Computed values

HSE06 predicts that BiAlCdTe (R3m, no. 160) has a computed energy gap of 0.65 eV.
r²SCAN predicts that Zn₄Co₂Y₃ (C2/m, no. 12) has a computed energy gap of 0.00 eV.
r²SCAN predicts that Pt₅HfAs (P4/mmm, no. 123) has a computed energy gap of 0.00 eV.
HISS+SOC gives an atomically thin sheet of PtSnS₃Se (Cm, no. 8) (3 layers) a computed energy gap of 2.17 eV.
HSE06 gives Li₃PSSe₃ (Cm, no. 8) a computed energy gap of 3.17 eV.
r2SCAN+rVV10 gives NbTi₃P₅ (P3m1, no. 156) a computed energy gap of 0.00 eV.
HSE06 gives GaNiF₆ (R3̄, no. 148) (spins alternating (10-10) planes) (remark: doubtful: the cells may be in different spin or electronic states, so their differences needn't come from the stated change) a computed energy gap of 2.85 eV.
HSE06 gives Nb₂Ta₂Ti (C2/m, no. 12) a computed energy gap of 0.00 eV.
r²SCAN predicts that Ru2NiAl (Fm-3m) (-1% biaxial strain in the (001) plane) has a computed energy gap of 0.00 eV.
GLLB-SC gives ordered HfSe₁.₂₅S₀.₇₅ (Pm, no. 6) (Pm order with 54% unlike pairs) a computed energy gap of 1.13 eV.
r²SCAN predicts that Pd₃Ni₃Co₂Fe₂ (Pc, no. 7) (2 + 2 superlattice) has a computed energy gap of 0.00 eV.
r²SCAN predicts that Au₃CuCa₃ (C2/m, no. 12) has a computed energy gap of 0.00 eV.
GGA-PBEsol gives Ti3VCN (Imm2) a computed energy gap of 0.00 eV.
r2SCAN+U gives InFeZn₃O₆ (R3m, no. 160) a computed energy gap of 1.85 eV.
HSE06 gives Al₂BN₂P (P3m1, no. 156) a computed energy gap of 0.00 eV.
HSE06 predicts that BaTeSe₃ (P2₁/c, no. 14) has a computed energy gap of 0.00 eV.